Compound; Symmetry; Method; Formation enthalpy [eV/atom]
KCdSb; P4/nmm; GGA-PBEsol; -0.39
MoHfSi4; P4/mmm; GGA-PBE; -0.41
Cs3NiO4; P21/m; r²SCAN; -1.18
Sb2IBrF4; Pm; r2SCAN+rVV10; -1.80